First-principles data

Task: estimate the LDA result for BiF2O6S2Sb (No. 6).
Answer: average electron effective mass 0.91 mₑ

Q: What does PBEsol give for NaLi3Sr2Se4 (Cm)?
A: The low-frequency dielectric constant is 9.9.